composition, source, unit cell volume [Å³]
"EuGe2 (hexagonal, EuGe2 type, P-3m1, Z = 1)", experimental, 72.79